DFT results

| crystal | space group | system | method | remark | result | lab value |
|---|---|---|---|---|---|---|
| Y5ScCu6 | Immm | - | r2SCAN meta-GGA | - | wavelength of the reflectance dip 400 nm; reflectivity at the bottom of the spectral dip 30 % | - |
| La2N2Se | C2/c | - | HSE06+SOC | - | intrinsic conductivity per unit relaxation time (σ/τ) at T = 900 K 0.0052 ×10¹⁸ per Ω m s | - |
| SrGeTeO6 | P312 | Cr substituting for Te | r²SCAN with HSE06 band edges | further charges may be stable | E_c − ε(+2/+1) 4.66 eV; ε(+1/0) − E_v 1.08 eV; E_c − ε(+1/0) 4.05 eV; ε(0/-1) − E_v 2.60 eV; E_c − ε(0/-1) 2.53 eV | - |
| W-Os compound WOs3 | P6_3/mmc | - | r2SCAN meta-GGA | - | absorption cross section per particle volume (C_abs/V) for a small sphere immersed in water, 400 to 700 nm 8.0 μm²/μm³; absorption cross section per particle volume (C_abs/V) for a small sphere immersed in water, 700 to 1350 nm 4.4 μm²/μm³ | - |
| Ag-Au-Ga compound Ag2Au4Ga3 | Cmce | - | r2SCAN meta-GGA | - | formation enthalpy -0.11 eV/atom | - |
| Ti2ZnC | P63/mmc | - | r²SCAN with the coupling to phonons | - | Sommerfeld coefficient γ (r2SCAN, SOC-corrected where applicable) 6.67 mJ/(mol K²) | - |
| radium yttrium vanadium oxide (Ra2YV3O8) | Cmmm | - | r²SCAN+U | - | E(VB) − E(VB−1) in the spin channel of the valence-band maximum 0.00 eV | - |
| Mn-Rh-Be compound MnRhBe2 | Fm-3m | double counting: fixed, bands: pbesol, kelvin: 600 | PBEsol+DMFT at 600 K with a fixed double counting | - | magnetic-ion PDOS normalized to the total DOS at the poorer DMFT gap edge (0 when the gap is absent or determined by a wide band) 0.00 % | - |
| MgCdSe2 | P-4m2 | In on Cd's site, in the growth that favours it most | r²SCAN+rVV10 with HSE06 band edges | further charges may be stable | defect formation energy at mid-gap -0.27 eV | - |
| Ga2(SO4)(TeO3)(OH)2 | P2_1/m | - | r²SCAN+rVV10 | - | bulk/shear modulus ratio 1.95; longitudinal acoustic velocity 4.80 km/s; transverse sound velocity 2.65 km/s; v_m 2.95 km/s; Debye temperature T_D 393 K; κ_ph,min 1.1 W m⁻¹ K⁻¹ | - |
| tin selenide (SnSe3) | P2_1/m | - | r²SCAN+SOC | The undoped crystal's own electrons and holes change the coefficient by 10 μV/K or more up to 10²⁰ per cm³ at 300 K, up to 10²⁰ at 600 K and up to 10²¹ at 900 K, and the second set's often at heavier doping and lower temperature too. Those values hang on the overlap, and on giving electrons and holes the same relaxation time. r2SCAN can close a real gap. HSE06 gives these bands no gap | intrinsic S at T = 900 K along the principal axis with the smallest σ -31 μV/K | - |
| Ti5Rh6In | P2/m | - | r2SCAN meta-GGA | - | elastic constant C11 308 GPa; elastic constant C12 135 GPa; elastic constant C13 160 GPa; elastic constant C22 311 GPa; elastic constant C23 128 GPa; elastic constant C33 307 GPa | - |
| sodium barium tantalum oxide (NaBa3TaO6) | R-3c | Na monovacancy | r²SCAN with HSE06 band edges | further charges may be stable | zero-phonon line for electron capture in charge state 0 3.98 eV; reorganization energy for electron capture by the q = 0 defect 1.20 eV; average vibrational quantum for electron capture by a centre of charge 0 47 meV; S (Huang–Rhys, lower bound) for e⁻ capture at q = 0 25.7; classical activation energy for non-radiative electron capture by a centre of charge 0 1.62 eV; photoluminescence peak energy for radiative recombination of a conduction-band electron with the defect in charge state 0 2.79 eV | - |
| Ba2Pt2Sn | Immm | - | r2SCAN meta-GGA | - | plasma energy 3.81 eV; rms electron group velocity at E_F 5.48 ×10⁵ m/s; ρλ 20.2 ×10⁻¹⁶ Ω m²; lowest Drude plasma frequency 1.61 eV; maximum plasma energy ħω_p 5.22 eV; product of resistivity and electron mean free path along the most favourable axis 11.9 ×10⁻¹⁶ Ω m² | - |
| MgAl2Se4 | I-42m | +3% biaxial strain in the (001) plane | r²SCAN+D3(BJ) | - | computed minimum direct band gap 2.631 eV | - |
| Ti2TeSe6 | C2/m | electrons | HSE06+SOC | - | Seebeck coefficient α for a doping density of 1e+18/cm³ at room temperature -534 μV/K; Seebeck coefficient α for a doping density of 1e+19/cm³ at room temperature -339 μV/K; Seebeck coefficient α for a doping density of 1e+20/cm³ at room temperature -164 μV/K; Seebeck coefficient α for a doping density of 1e+21/cm³ at room temperature -94 μV/K | - |
| hexagonal Gd2O3(0001) surface | - | film 5.8 angstroms in thickness | r2SCAN meta-GGA | - | surface electron affinity (EA) 2.33 eV | Gd2O3 (Ia-3): surface electron affinity = 2.5 eV |
| Ti-Nb-V compound TiNb2V | P4/mmm | - | r2SCAN meta-GGA | metallic, and in good metals electrons carry most of the heat | bulk/shear modulus ratio 6.95; longitudinal acoustic velocity 4.80 km/s; transverse sound velocity 1.67 km/s; v_m 1.89 km/s; Debye temperature T_D 220 K; κ_ph,min 0.69 W m⁻¹ K⁻¹ | - |
| LaY2Co9 | R-3m | - | r2SCAN meta-GGA | - | m(La) -0.27 μB; m(Y) -0.32 μB | - |
| C5H12N2O | P2_1/c | - | r²SCAN+rVV10 | - | EFG tensor eigenvalue V_zz for O -12.3 ×10²¹ V/m²; asymmetry parameter of the electric field gradient at O 0.98; magnitude of e²qQ/h at the O site 7.60 MHz; O NQR frequency ν_NQR (highest line) 2.02 MHz | - |
| titanium tantalum oxide (TiTaO4) | I4_1md | - | r²SCAN+U | - | mean Bader basin volume V_Bader of Ti 8.3 Å³; mean Bader basin volume V_Bader of Ta 9.0 Å³; mean Bader basin volume V_Bader of O 12.8 Å³ | - |
| Tl2MnCl5Br | I4mm | lattice fixed to that of Cs2MnCl5Br | MACE-MPA-0 (machine-learned potential) | - | lowest optical-branch frequency at the BZ center (negative for an imaginary mode) -25.22 cm⁻¹ | - |
| Pd-Pt-Au-Sn compound PdPtAu2Sn6 | P2_1/c | - | r2SCAN meta-GGA | - | d_NN(Pt–Sn) 2.68 Å; d_NN(Pd–Sn) 2.69 Å; d_NN(Au–Sn) 2.73 Å | - |
| trilayer nickelate La4Ni3O8 | - | - | r²SCAN+U | - | E(VB) − E(VB−1) in the spin channel of the valence-band maximum 0.26 eV | - |
| BaSr2O3 | Cmcm | - | r2SCAN meta-GGA | - | total (electronic + ionic) dielectric constant 16.7 | - |
| thallium lanthanum oxide (TlLa3O6) | Cmc2_1 | (1 1 0)-oriented surface | HSE06, as a correction to r²SCAN | - | surface EA (HSE06) 2.52 eV; HSE06 ionization potential of the most stable surface 5.86 eV | - |
| TlCrTeO6 | P-31c | - | r2SCAN meta-GGA | - | occupation n_5s per Te atom 0.7; barycentre of the filled part of the Te 5s band referenced to the valence band edge E_v -10.45 eV; occupation n_5p per Te atom 1.3; barycentre of the filled part of the Te 5p band referenced to the valence band edge E_v -6.42 eV; occupation n_2p per O atom 5.0; barycentre of the filled part of the O 2p band referenced to the valence band edge E_v -3.73 eV | - |
| BaGeB2Se6 | P1 | - | r2SCAN meta-GGA | signs depend on the cell's orientation | electro-optic tensor element r22 5.08 pm/V; electro-optic tensor element r11 2.79 pm/V; electro-optic tensor element r53 -2.69 pm/V; electro-optic tensor element r31 -2.50 pm/V; electro-optic tensor element r61 -1.86 pm/V; electro-optic tensor element r13 1.70 pm/V | - |
| Si | - | Cu–In defect pair (Cu_i–In_Si) | HSE06 hybrid DFT | - | association energy (E_F at the VBM, positive means attraction) 0.42 eV; association energy (E_F at midgap, positive means attraction) 0.55 eV; association energy (E_F at the CBM, positive means attraction) 0.44 eV; association energy (neutral defects, positive means attraction) 1.45 eV | - |
| CrSbS3 | Pnma | at 300 K | r²SCAN+rVV10 | - | third-order anharmonic force in classically sampled thermal configurations as a percent of the harmonic force 17; four-phonon percentage of the total scattering rate of heat-carrying phonons 10; Wigner coherence term as a percentage of total κ_L 5 | - |
| titanium palladium silicide (TiPdSi) | Pnma | - | r2SCAN meta-GGA | - | absorptive part of the interband relative permittivity at 0.5 eV 42; absorptive part of the interband relative permittivity at 0.75 eV 38; absorptive part of the interband relative permittivity at 1 eV 42; absorptive part of the interband relative permittivity at 1.25 eV 39; absorptive part of the interband relative permittivity at 1.5 eV 38; absorptive part of the interband relative permittivity at 2 eV 22 | - |
| NbSi4GeC4 | Cm | - | DFT (PBEsol) | - | lowest optical-branch frequency at the BZ center (negative for an imaginary mode) 106.0 cm⁻¹ | - |